First-principles data

NaAgIn4Pb (P4/mmm); r²SCAN+rVV10; cell volume per atom: 25.2 A^3/atom
NdTiTaO6 (Pna21); r2SCAN meta-GGA; cell volume per atom: 12.3 A^3/atom